First-principles data

Task: estimate the PET-OMat-S (machine-learned potential) result for CuAl2 [P-3m1].
Answer: unit cell volume (Z = 1) 43.95 Å³

Task: estimate the r²SCAN-L result for NbAg8 [I4/mmm].
Answer: unit cell volume (Z = 2) 320.7 Å³

Q: What does DFT-r2SCAN give for AuMoV [C2/m]?
A: The unit cell volume is 189.1 Å³ and the number of atoms in the cell is 12.

Task: estimate the B3LYP result for disodium telluride [Fm-3m].
Answer: unit cell volume 396.7 Å³, number of atoms in the cell 12 and volume per atom 33.06 Å³